barite-type SrSO₄ by BEEF-vdW -> unit cell volume 328.1 Å³, number of formula units Z 4
InAlN₂ [P3m1] by rev-vdW-DF2 -> unit cell volume 53.06 Å³, number of formula units Z 1, volume per atom 13.27 Å³
Hf₂Sn [I4/mcm] by PET-OMAD-S (machine-learned potential) -> unit cell volume 259.9 Å³, number of formula units Z 4
SbSCl [P3m1] by rVV10 -> unit cell volume (Z = 1) 80.50 Å³
W₃Ti [Pm3̄n] by EAM (force field) -> unit cell volume 133.1 Å³, number of atoms in the cell 8
TaIr3Si2 [P4/mmm] by HISS -> unit cell volume 81.66 Å³, number of atoms in the cell 6
MgZnS₂ [P3m1] by MACE-MPA-0+D3(BJ) (machine-learned potential) -> unit cell volume 83.71 Å³, number of formula units Z 1
As4Se4Br3Cl [Cm] by r2SCAN+D3(BJ) -> unit cell volume (24 atoms) 608.5 Å³, volume per atom 25.35 Å³
Cs2KNa2ReO6 [C2/m] by r2SCAN -> unit cell volume 447.1 Å³, number of atoms in the cell 24
Co₅Rh [Amm2] by r2SCAN -> unit cell volume (12 atoms) 136.1 Å³, volume per atom 11.34 Å³
ZrPt2In [P42/mmc] by PET-OMAD-S (machine-learned potential) -> unit cell volume 288.2 Å³, number of atoms in the cell 16
Ca₂PCl [R3̄m] by LDA -> unit cell volume (hexagonal axes, 12 atoms) 280.0 Å³, volume per atom 23.34 Å³